DFT results

compound & symmetry & case & functional & result \\
\hline
RbGaSbH & P3m1 & at 300 K & r2SCAN+rVV10 & lattice thermal conductivity within one 100 nm grain (a) 3.2 W/(m K); lattice thermal conductivity within one 100 nm grain (b) 3.2 W/(m K); lattice thermal conductivity within one 100 nm grain (c) 2.1 W/(m K) \\
Fe$_{2}$GaAl$_{2}$Te$_{2}$ & P$\bar{3}$m1 & double counting: fixed, bands: r2scan, kelvin: 600, wavelength: 5000 & r2SCAN+DMFT at 600 K with no U on the anions and a fixed double counting & paramagnet's gap in DMFT's optics 0.0 eV; reflectance at 5000 nm by DMFT 67 %; absorption coefficient at 5000 nm by DMFT 15.4 per μm; weight of the conductivity under 0.5 eV by DMFT, as a share of the bands' 54 %; solar absorptance of a flat surface by DMFT 67 %; daylight transmittance of a metal's 10 nm film by DMFT 54 % \\